Computed values

compound  space group  theory  remark  result
lead manganese indium sulfide PbMnIn4S8  R3m, No. 160  r2SCAN  -  magnetic moment 0.00 μB per formula unit
NaCd2SbTe  P3m1  r2SCAN  -  magnetic moment 0.00 μB/formula unit
barium zinc plutonium oxide Ba3ZnPu2O9  P-3m1, No. 164  r2SCAN+U  -  total magnetic moment 0.00 μB per formula unit
europium tin nitride EuSnN2  P3m1, No. 156  PBEsol  another spin order may be lower  total magnetic moment 6.60 μB per formula unit
Sc6B8NF  P3m1, No. 156  r2SCAN  -  magnetic moment per formula unit 0.00 μB
K10MgSc8GeS20  P2/m, No. 10  r2SCANh  -  magnetic moment per formula unit 0.00 μB
intermetallic MnPtGa  F-43m, No. 216  r2SCAN  not the ground state  net magnetic moment 4.09 μB per formula unit
CuCr2O7  C2/c  r2SCAN+U+rVV10  -  magnetic moment 1.0 μB/formula unit
TbBiV2W2O12  P21, No. 4  r2SCAN+U  4f moments left out  net magnetic moment 4.00 μB per formula unit
barium nickel fluoride BaNiF4  Cmc21, No. 36  optB88-vdW  other calculations of this phase find no net moment  net moment 2.00 μB/formula unit
Ag16Cu8NiO4(PO4)7  P1, No. 1  r2SCAN  the magnetic order is undecided  total magnetic moment 5.00 μB per formula unit
iron tantalum vanadium oxide Fe2TaVO8  Amm2, No. 38  HSE06  another spin order may be lower  net moment 10.00 μB/formula unit
scandium manganese germanide ScMnGe  P-62m, No. 189  HSE06  other calculations of this phase find no net moment  total magnetic moment 3.89 μB per formula unit
intermetallic Gd6Cd8Zn15  Fm-3m, No. 225  PBE+U  another spin order may be lower  total spin moment 44.63 μB per formula unit
C16 Zr2Ni  I4/mcm  PBE  -  total magnetic moment 0.00 μB/formula unit
Y2TeS2  Pnma, No. 62  HSE06  -  magnetic moment 0.00 μB/formula unit